First-principles data

Compound  Space group  Functional  Energy above hull [meV/atom]  Cohesive energy [eV/atom]  Density [g/cm³]
S2BrCl  P1, no. 1  r²SCAN+rVV10  25  2.37  2.51